Calculated properties

Formula  Space group  System  Theory  Remark  Result
Mn3FeSn2F12  C2  -  DFT-PBEsol  -  largest local magnetic moment (spin contribution) 4.326 Bohr magnetons
PaCl4  I41/amd  (001) surface, 5.6 Å film  PBEsol+SOC  doubtful  largest local magnetic moment (spin contribution) 0.677 Bohr magnetons; maximum absolute site-resolved orbital moment m_orb 0.919 Bohr magnetons